Ba3HfTiMnO9 in P3m1 by mTASK (remark: another spin order may be lower) → net magnetic moment 3.0 μB per formula unit
Fe2AcGe2 in I4/mmm, no. 139 by r²SCAN → net magnetic moment 0.00 μB per formula unit
Al2BeSiN4 in I-4, no. 82 by HSE → net magnetic moment 0.00 μB per formula unit
K2NiF4-type FeK2F4 by r²SCAN+U → net magnetic moment 0.00 μB per formula unit
RhP2O7 in P21, no. 4 by r²SCAN → net magnetic moment 0.00 μB per formula unit
molybdenum pentafluoride in C2/m, no. 12 by r²SCAN+D3(BJ) (remark: other calculations of this phase find no net moment) → net magnetic moment 1.00 μB per formula unit
CoPdAgIn in Pmmm by optB88-vdW (remark: doubtful: it relaxed to a cell whose proportions differ from the given one's by over 8%; another spin order may be lower) → net magnetic moment 1.03 μB per formula unit
Sb2Po2Se in R-3m by r²SCAN+D4 → net magnetic moment 0.00 μB per formula unit
SnNaSb in P3m1, no. 156 by r²SCAN → net magnetic moment 0.00 μB per formula unit
zinc-blende cadmium selenide by r²SCAN → net magnetic moment 0.00 μB per formula unit
CsLu2S2I3 in C2/m by GGA-PBE → net magnetic moment 0.00 μB per formula unit
BaSr3In2O6Cl2 in P-421m by r²SCAN+rVV10 → net magnetic moment 0.00 μB per formula unit
zinc-blende magnesium sulfide by r²SCANh → net magnetic moment 0.00 μB per formula unit
Ga2Ge7 in P-3m1, no. 164 by r²SCAN → net magnetic moment 0.00 μB per formula unit
Sc2CoGa in P4/mmm by MS-B86bl (remark: other calculations of this phase find no net moment) → net magnetic moment 0.76 μB per formula unit
BiTaO4 in Pnna by r²SCAN0 → net magnetic moment 0.00 μB per formula unit